First-principles data

barite (BaSO$_4$), at 300 K
functional: r²SCAN
ω at 50% κ$_{ph}$ accumulation: 44 1/cm
ω at 90% κ$_{ph}$ accumulation: 164 1/cm

Ag5UCl12 (P-1)
functional: r2SCAN+rVV10
density of states at the Fermi level: 0.25 per eV per atom

Ca$_2$MgPd$_2$ (Immm)
functional: r²SCAN
per-axis rms displacement of Ca atoms from equilibrium at 0 K: 0.055 Å
per-axis rms displacement of Mg atoms from equilibrium at 0 K: 0.060 Å
per-axis rms displacement of Pd atoms from equilibrium at 0 K: 0.044 Å

YScIr (P-62m)
functional: GGA-PBEsol
bulk modulus B$_0$: 105 GPa

TiVInC (P$\bar{3}$m1), (10$\bar{1}$0)-oriented surface, terminated by In (out of TiVIn), with TiV (out of TiVIn) and 2 C beneath
functional: r²SCAN
shift of the outer In atoms toward the vacuum, relative to the slab midplane: 0.02 Å

Sr2FeO3Br (P4/nmm), O 1s core level
functional: HSE
binding energy with respect to the top of the valence band: 526.71 eV

CaBi$_2$PdO$_6$ (R3), at 300 K
functional: r²SCAN
phononic part of the thermal conductivity for heat flow along the crystallographic a axis: 1.9 W/(m·K)
b-axis lattice thermal conductivity: 1.9 W/(m·K)
κ$_L$,c: 1.9 W/(m·K)

Hf$_2$Co$_4$Ga$_3$ (C2/m), (010)-oriented surface, 8.6 Å film
functional: HSE
remark: doubtful: it includes the strain energy of another functional's geometry
surface energy: 1.6 J/m^2

Ca$_2$LaZn (I4/mmm)
functional: r²SCAN
G: 17.6 GPa
modulus of elasticity: 43.5 GPa
Poisson ratio: 0.24
ρ: 3.48 g/cc
bulk modulus B: 27.2 GPa
universal anisotropic index: 0.16

CsUO$_3$Cl (P2$_1$/m)
functional: r²SCAN
U–O nearest-neighbor distance: 1.81 Å
O–Cl nearest-neighbor distance: 2.97 Å
Cs–O nearest-neighbor distance: 3.02 Å

X1 phase Y$_2$SiO$_5$, $\mathrm{Fe_{Y}}$ defect, site 4e at 0.03 0.13 0.23, in the growth that favours it most
functional: r2SCAN with HSE06 band edges
formation energy (charge -3, Fermi level at VBM): 16.45 eV

Ca$_2$In$_2$S$_5$ (P$\bar{3}$m1)
functional: r2SCAN + SOC
remark: The undoped crystal's own electrons and holes change the coefficient by 10 μV/K or more up to 10¹⁸ per cm³ at 900 K, and the second set's often at heavier doping and lower temperature too. Those values hang on the gap, and on giving electrons and holes the same relaxation time. r2SCAN usually makes a gap too narrow. HSE06 gives these bands a gap of 1.64 eV
intrinsic σ/τ along the a axis at 600 K: 0.00012 ×10¹⁸ per Ω m s
intrinsic σ/τ along the a axis at 900 K: 0.0080 ×10¹⁸ per Ω m s
c-axis electrical conductivity per relaxation time σ/τ of the undoped material at 600 K: 4e-05 ×10¹⁸ per Ω m s
c-axis electrical conductivity per relaxation time σ/τ of the undoped material at 900 K: 0.0020 ×10¹⁸ per Ω m s

Zn3BeO4 (Pmn21), interstitial Zn
functional: r2SCAN with HSE06 band edges
remark: further charges may be stable
double donor level (2+/+) above E$_v$: 3.26 eV
double donor level (2+/+) below E$_c$: 0.22 eV
donor level (+/0) below E$_c$: 0.06 eV

NiBiNO (P4/nmm)
functional: HSE
density of states N(E) averaged over approximately E$_F$ ± 0.2 eV: 0.110 states/eV per atom

ordered CdTe$_{0.5}$S$_{0.5}$ (P$\bar{4}$m2)
functional: r2SCAN+rVV10 and r2SCAN
maximum thickness-shear electromechanical coupling coefficient k²: 1.7 %
maximum effective transverse piezoelectric coefficient e$_{31}$,f: 0.21 C/m²
maximum piezoelectric energy-harvesting figure of merit (FOM): 0.46 GPa

Ca$_2$Rh$_3$Ni (R$\bar{3}$m), +2% uniaxial strain along [1-100], other dimensions held
functional: r²SCAN
lowest optical-branch frequency at the BZ center (negative for an imaginary mode): 99.85 1/cm

LiAgZrSe$_3$ (P2$_1$/m)
functional: r²SCAN
effective mass of holes in the b direction: 0.29 m_0
m$_h$* at 17° from [101]: 1.5 m_0
m$_h$* at 9° from [10$\bar{1}$]: 8.0 m_0

GeSe2 (I-42d), -3% biaxial strain in the (110) plane
functional: r²SCAN
energy difference ΔE with respect to the unstrained lattice: 6.331 meV atom⁻¹
avg. in-plane stress (+ = tension): -1.211 GPa

Ba2Cu2CoO2S2 (I4/mmm), (101) surface, ending in half a plane of Ba over Cu, from the bulk band edges
functional: HSE
surface EA: 1.7 eV

MnRu$_6$Ga$_5$ (Cmmm)
functional: r²SCAN
remark: metallic, and in good metals electrons carry most of the heat
bulk/shear modulus ratio: 2.02
v$_l$: 5.97 km/s
shear sound velocity: 3.26 km/s
Debye sound velocity v$_D$: 3.64 km/s
T$_D$: 456 K
lower limit of lattice thermal conductivity: 1.2 W/(m·K)

KHg$_2$O$_2$I (P6$_2$22)
functional: r2SCAN+rVV10 shifted to the HSE06 gap
real part of the refractive index at 589 nm with the electric field perpendicular to c: 2.27
refractive index along the c axis at 589 nm: 2.02

Al$_2$BPAs$_2$ (P3m1), +0.5% biaxial strain in the (0001) plane
functional: LDA
average volume per atom: 19 Å3/atom

Y$_5$AlSi$_5$ (Cmcm)
functional: r²SCAN
average interband ε₂ between 800 and 2500 nm: 22

As(01$\bar{1}$2)/ML WSi$_2$N$_4$ junction
functional: r2SCAN+rVV10
unrelaxed separation energy per unit area: 0.320 J/m^2
monolayer–substrate separation: 3.384 Å
work function Φ of the contact: 4.446 eV
vacuum-level shift ΔE$_{vac}$ upon sheet adsorption: -0.191 eV

La$_2$Pt$_5$B$_2$ (P4/mmm)
functional: LDA
formation energy from the elements: -0.6 eV per atom

stibnite Sb2S3 (Pnma), Te on Sb's site, site 4c at 0.03 0.25 0.17, in the growth that favours it most
functional: r2SCAN+rVV10 with HSE06 band edges
formation energy (charge +1, Fermi level at VBM): -0.51 eV
formation energy (charge 0, Fermi level at VBM): 0.66 eV
formation energy (charge -1, Fermi level at VBM): 1.55 eV

La$_2$FeSbO$_7$ (Imma), at 300 K
functional: r2SCAN+U
frequency below which phonons contribute 50% of κ$_L$ in 100 nm grains: 72 1/cm
frequency below which phonons contribute 90% of κ$_L$ in 100 nm grains: 275 1/cm

Na$_4$CdAs$_2$ (R$\bar{3}$m)
functional: DD-RSH-CAM
calculated band-gap energy: 1.4 eV

HfRu4Al3 (Pmmm), 99Ru Mössbauer spectrum
functional: r²SCAN
average isomer shift relative to Ru metal: -0.35 mm/s

FrYCdS3 (Cmcm)
functional: r2SCAN+rVV10
electron effective mass m*: 0.43 m_0

BaSiS$_3$ (C2/c), at 600 K
functional: r2SCAN+rVV10
κ$_L$ along a in a single 100 nm grain: 0.46 W/(m·K)
lattice thermal conductivity along the b axis within a single 100 nm grain: 0.46 W/(m·K)
c-axis lattice thermal conductivity of a single 100 nm grain: 0.67 W/(m·K)

KBeScF$_6$ (P2$_1$/m)
functional: r²SCAN
average volume per atom: 12 Å3/atom